Computed values

Formula  Symmetry  Case  Method  Result
Cu5ZnAl2  I4/mmm  -  r²SCAN  interband ε2 (0.5 eV) 30; interband ε2 (0.75 eV) 25; interband ε2 (1 eV) 20; interband ε2 (1.25 eV) 10; interband ε2 (1.5 eV) 7.3; interband ε2 (2 eV) 6.5
Sc3In3TiSe8  R-3m, no. 166  -  GGA-PBEsol  elastic constant C33 69.40 GPa; elastic constant C44 29.58 GPa; Poisson's ratio (Hill average) 0.218
CoGa2Al6  P-62m, no. 189  -  r²SCAN  quadrupole coupling size (Ga) 27.7 MHz; highest NQR line (Ga) 13.9 MHz
ordered ZnSn0.5Si0.5P2  I-4, no. 82  aluminum substituting for zinc, site 2a: 0 0 0  HSE06  transition level above valence band (+1/0) 1.91 eV; transition level below conduction band (+1/0) 0.04 eV